Formula; Symmetry; Case; Theory; Orientation-averaged phonon thermal conductivity at 300 K from the Boltzmann transport equation using r²SCAN and a modified mass for one element [W/(m K)]; Phonon thermal conductivity κph in the highest-κ direction at 300 K, from the Boltzmann equation with r2SCAN and a modified mass for one element [W/(m K)]; κ_lat along the lowest-conductivity axis (T = 300 K, BTE, r²SCAN, mass of one atomic species changed) [W/(m K)]; Ratio of κph along the most conductive direction to that along the least conductive at 300 K with one element assigned a different mass (Boltzmann transport, r²SCAN meta-GGA); Isotopically pure average lattice thermal conductivity at 300 K (r2SCAN, BTE, one element's mass changed) [W/(m K)]; Average phonon linewidth-to-frequency ratio at 300 K from the r2SCAN Boltzmann transport equation with the mass of one element modified [%]
monoclinic Al₂Ag₂Te₃S; #5; temperature: 300, mass of: Al, mass: 107.9; Boltzmann equation in r²SCAN, with Al's mass set to 107.9; 1.16; 1.32; 1.00; 1.32; 1.17; 3.57